Calculations on intermetallic PdAg (P6̄m2, #187) with PBEsol+DMFT yield a Sommerfeld coefficient of 1.282 mJ/(mol K²).
Calculations on an intermetallic Pt₅Ni(010) slab (Cmmm, #65) (11.6 Å thick film) with PBEsol+DMFT yield a Sommerfeld coefficient of 30.960 mJ/(mol K²).
With PBEsol+DMFT, we obtain for CoPd3 (R-3m) a Sommerfeld coefficient of 99.92 mJ/(mol K²).
With PBEsol+DMFT, we obtain for NiRuIrMgC (Pmmm, #47) a Sommerfeld coefficient of 12.395 mJ/(mol K²).
Calculations on VNa₂S₂F (C2/m, #12) (external pressure of 16 GPa) with PBEsol+DMFT yield a Sommerfeld coefficient of 4.734 mJ/(mol K²).
Calculations on cobalt nickel vanadium antimonide (CoNiV₂Sb₄) (P3̄m1, #164) with PBEsol+DMFT yield a Sommerfeld coefficient of 24.496 mJ/(mol K²).
Calculations on intermetallic MoMn₂Al (Fm3̄m, #225) (biaxially strained by -1.5% in the (001) plane) with PBEsol+DMFT yield a Sommerfeld coefficient of 34.996 mJ/(mol K²).
With PBEsol+DMFT, we obtain for intermetallic HfV₂In (P4/mmm, #123) (remark: not the ground state) a Sommerfeld coefficient of 32.412 mJ/(mol K²).
Calculations on TiNi6Sb (P4/mmm) with PBEsol+DMFT yield a Sommerfeld coefficient of 10.736 mJ/(mol K²).
With PBEsol+DMFT, we obtain for an intermetallic CoAl₁₂(001) slab (Im3̄, #204) (7.4 Å thick film) a Sommerfeld coefficient of 15.63 mJ/(mol K²).
Calculations on V₂Ba₃O₃S₄ (P6₃, #173) with PBEsol+DMFT yield a Sommerfeld coefficient of 80.32 mJ/(mol K²).
With PBEsol+DMFT, we obtain for manganese cobalt boride (MnCo₂B₄) (Immm, #71) a Sommerfeld coefficient of 46.011 mJ/(mol K²).
With PBEsol+DMFT, we obtain for V3Si (P4/mmm) a Sommerfeld coefficient of 13.000 mJ/(mol K²). Measurements on V3Si (A15, Pm-3n) find a Sommerfeld coefficient of 56 mJ/(mol K²) (unirradiated, derived from upper critical field slope, Hc2 slope and resistivity).
Calculations on intermetallic Cr₄Al₃ (I4/mmm, #139) (biaxially strained by -0.8% in the (001) plane) with PBEsol+DMFT yield a Sommerfeld coefficient of 31.535 mJ/(mol K²).
Calculations on intermetallic FeCo₂Ni₂ (R3m, #160) with PBEsol+DMFT yield a Sommerfeld coefficient of 71.90 mJ/(mol K²).
Calculations on TiC (P63/mmc) (at 4 GPa) with PBEsol+DMFT yield a Sommerfeld coefficient of 1.364 mJ/(mol K²). Experiment gives TiC (B1 (NaCl type), Fm-3m) at ambient pressure a Sommerfeld coefficient of 0.51 mJ/(mol K²).